## NiPt2Zn (P4/mmm)
DFT-PBEsol results
unit cell volume: 53.18 Å³
number of atoms in the cell: 4

## CrVO$_{4}$-III
r²SCAN+U+rVV10 results
unit-cell volume (24 atoms): 272.4 Å³
volume per atom: 11.35 Å³

## W2PtAl3 (R-3m)
HSEsol+SOC results
unit cell volume (hexagonal axes, Z = 3): 257.6 Å³
volume per atom: 14.31 Å³

## YScTa$_{2}$O$_{8}$ (#3)
SevenNet-0 (machine-learned potential) results
volume of the unit cell (12 atoms): 151.4 Å³

## Ti$_{6}$BSi$_{2}$ (#189)
OFR2 results
cell volume V: 129.9 Å³
number of formula units Z: 1

## W$_{3}$MoMn$_{8}$ (#156)
OFR2 results
conventional cell volume: 144.3 Å³
number of formula units Z: 1

## PrNi$_{12}$B$_{6}$ (#36)
DFT-r2SCAN results
conventional cell volume (Z = 4): 766.8 Å³

## TaNbP$_{2}$ (#174)
r²SCAN+rVV10+SOC results
conventional cell volume (12 atoms): 215.2 Å³
volume per atom: 17.93 Å³